{"formula": "InAsS", "sg": "P21/m", "case": "(100) surface", "xc": "RPBE", "adsorption energy of C by RPBE [eV]": 4.65}
{"formula": "(0 0 1) α-PdBi2 surface", "sg": "C2/m", "xc": "RPBE", "adsorption energy of C by RPBE [eV]": 4.52}